compound  symmetry  system  method  result
As2O3  P2_1, No. 4  T/K = 300  r2SCAN+rVV10  κ_lat (b axis) 2.3 W/(m·K)
Fe6SnSi  P4/mmm  (101) surface, ending in Fe over SnSi  r²SCAN  workfunction 4.27 eV
Sr2OI2  Ibam  +2% biaxial strain in the (100) plane  PBEsol  calculated energy gap 3.14 eV
Ba2PtO2  I4/mmm  -  r²SCAN  ρ 8.20 g/cm³; atomization energy per atom 5.27 eV/atom
LiFe(HPO3)2  I-42d, No. 122  -  r2SCAN+U  me*[001] 16 m₀
LuBiO4  C2/c, No. 15  -  BEEF-vdW  atomic volume 13.4 Å^3/atom
chalcopyrite MgSiN2  -  -  r²SCAN  principal component of the electric field gradient at the magnesium site 2.07 ×10²¹ V/m²; electric field gradient asymmetry η at the magnesium nucleus 0.00; magnitude of the Mg quadrupole coupling constant 9.98 MHz; highest Mg NQR frequency 2.99 MHz; principal component of the electric field gradient at the silicon site -0.22 ×10²¹ V/m²; electric field gradient asymmetry η at the silicon nucleus 0.00
alpha-MoSi2  -  -  r²SCAN  one-dimensional r.m.s. amplitude of vibration of molybdenum atoms at 298 K 0.044 Å; one-dimensional r.m.s. amplitude of vibration of silicon atoms at 298 K 0.060 Å